{"formula": "Ta2W3Si10", "sg": "I4/mmm", "xc": "r²SCAN", "bulk elastic modulus [GPa]": 217}